compound	functional	work of separation per unit area [J/m2]	shortest interatomic distance across the interface [Å]	interfacial dipole energy [eV]
GaF$_{3}$(11$\bar{2}$0)/BaAl$_{2}$Te$_{4}$(100) interface	r2SCAN+rVV10	0.562	2.59	1.99
CuInTe$_{2}$(110)/SrO$_{2}$(001) interface	r2SCAN+rVV10	0.274	2.21	0.998